Calculated properties

When Fe3Ir8 in C2/m is calculated with r²SCAN, the maximum local magnetic moment is 3.17 Bohr magnetons, the magnetic polarization J is 0.25 T, the absolute DOS spin polarization at E<sub>F</sub> is 10 % and the energy of the lowest non-ferromagnetic order relative to the ferromagnetic state is -32 meV per magnetic atom.
We ran HSE06 + SOC on electron transport in hexagonal MoSi<sub>2</sub> and found that its thermoelectric power (TEP) at 600 K with doping of 1e+18 per cubic centimetre is -422 uV/K, its thermoelectric power (TEP) at 600 K with doping of 1e+19 per cubic centimetre is -375 uV/K, its thermoelectric power (TEP) at 600 K with doping of 1e+20 per cubic centimetre is -191 uV/K and its thermoelectric power (TEP) at 600 K with doping of 1e+21 per cubic centimetre is -78 uV/K.